Calculated properties

| Compound | Symmetry | System | Functional | Remark | Result |
|---|---|---|---|---|---|
| K2HgThI6 | R3 | - | r2SCAN+rVV10 | - | electrons per atom (filled shells, K 3p) 6.0; band centre from the valence band top (filled shells, K 3p) -13.12 eV; electrons per atom (filled shells, Hg 5d) 10; band centre from the valence band top (filled shells, Hg 5d) -4.26 eV; electrons per atom (filled shells, Th 6d) 2.3; electrons per atom (filled shells, Th 5f) 0.6 |
| orthorhombic Ir1 Rh2 W1 | Amm2 | - | DFT (r2SCAN) | - | states at Fermi level with spin-orbit coupling 0.70 per eV per atom; cohesive energy with spin-orbit coupling 6.44 eV/atom |
| C4H9O3ReS | P212121 | - | r2SCAN+rVV10 | - | energy above hull 210 meV/atom; cohesive energy 4.41 eV/atom; density 2.88 g/cm³; formation energy with spin-orbit coupling -0.433 eV/atom |
| triclinic Cs1 Ge1 S1 Se2 Tl1 | P-1 | - | r2SCAN+rVV10 | - | quadrupole coupling size (S) 23.9 MHz; highest NQR line (S) 12.7 MHz |
| MnFeGe | Pmmn | (010) surface, 3.8 Å film | DFT (PBEsol) | - | work function 4.59 eV |
| SrLa4Pt4 | I4/m | - | DFT (r2SCAN) | - | width of hyperbolic range 0.00 eV; mean interband ε2 from 800 to 2500 nm 30 |
| monoclinic F4 Sb1 Tl1 | P2_1/c | - | DFT (r2SCAN) | - | formation energy -2.34 eV per atom |
| baddeleyite-type HfO2 | - | La_Hf–Sn_Hf pair | hybrid DFT (HSE06) | - | binding energy (positive if they attract) (La_Hf(0) + Sn_Hf(0) → La_Hf–Sn_Hf(0)) 0.44 eV; binding energy (positive if they attract) (La_Hf(-1) + Sn_Hf(0) → La_Hf–Sn_Hf(-1)) 0.21 eV; binding energy (positive if they attract) (La_Hf(-1) + Sn_Hf(-2) → La_Hf–Sn_Hf(-3)) -0.14 eV |
| trigonal Ge2Sb2Te5 | - | - | r2SCAN + SOC | The undoped crystal's own electrons and holes change the coefficient by 10 μV/K or more up to 10¹⁹ per cm³ at 300 K, up to 10²⁰ at 600 K and up to 10²⁰ at 900 K, and the second set's often at heavier doping and lower temperature too. Those values, of which some even have their sign reversed, hang on the gap, and on giving electrons and holes the same relaxation time. r2SCAN usually makes a gap too narrow. HSE06 gives these bands a gap of 0.09 eV | undoped Seebeck coefficient (300 K) 62 μV/K; undoped Seebeck coefficient (600 K) 18 μV/K; undoped Seebeck coefficient (900 K) -5 μV/K |
| orthorhombic La1 Mg6 Ni6 | Immm | - | DFT (r2SCAN) | - | interband ε2 (3 eV) 14; interband ε2 (5 eV) 4.0 |
| FeB(110) (Pnma)/AlInAs2(100) (P-4m2) [zincblende (110)] Schottky contact | - | - | r2SCAN+rVV10 with HSE06 band edges | this method failed a lab check: a barrier's change between two metals on one substrate | electron barrier 0.735 eV; hole barrier 0.663 eV |
| orthorhombic O7 Ta1 Y3 | C222_1 | - | DFT (r2SCAN) | - | electron mass (along c) 0.83 m_e; electron mass (along b) 2.3 m_e; electron mass (along a) 3.8 m_e |